First-principles data

m-HfO2, substitutional S on the O site paired with substitutional W on the Hf site | r²SCAN (remark: S_O–W_Hf(+6) may not be converged; the host may rearrange around S_O–W_Hf(+6); a level of S_O–W_Hf may be missing) | E(+6/+4) - E_VBM: 0.34 eV
C7H7Cl5Ru (space group P-1, #2) | r²SCAN+rVV10 | E_f: -0.21 eV per atom